Computed values

r2SCAN+U run on CrGeWO₆ (P4₂nm) finished: vibrational entropy (50 K) = 4.5 J/(mol K), vibrational entropy (100 K) = 23.4 J/(mol K), vibrational entropy (200 K) = 79.2 J/(mol K), vibrational entropy (298 K) = 134.1 J/(mol K), vibrational entropy (600 K) = 261.9 J/(mol K), vibrational entropy (1000 K) = 369.9 J/(mol K)
DFT-r2SCAN run on WHfCaO₆ (P3̄1c) finished: vibrational entropy (50 K) = 17.1 J/(mol K), vibrational entropy (100 K) = 51.3 J/(mol K), vibrational entropy (200 K) = 122.4 J/(mol K), vibrational entropy (298 K) = 182.7 J/(mol K), vibrational entropy (600 K) = 315.9 J/(mol K), vibrational entropy (1000 K) = 424.8 J/(mol K)
DFT-r2SCAN run on GeSi3 (P-4m2) finished: vibrational entropy (50 K) = 5.2 J/(mol K), vibrational entropy (100 K) = 21.2 J/(mol K), vibrational entropy (200 K) = 56.4 J/(mol K), vibrational entropy (298 K) = 86.4 J/(mol K), vibrational entropy (600 K) = 149.2 J/(mol K), vibrational entropy (1000 K) = 198.4 J/(mol K)
r2SCAN+rVV10 run on Sr₂SiTe₂S₂ (P2₁/m) finished: vibrational entropy (50 K) = 43.4 J/(mol K), vibrational entropy (100 K) = 107.8 J/(mol K), vibrational entropy (200 K) = 200.2 J/(mol K), vibrational entropy (298 K) = 261.8 J/(mol K), vibrational entropy (600 K) = 378.7 J/(mol K), vibrational entropy (1000 K) = 466.2 J/(mol K)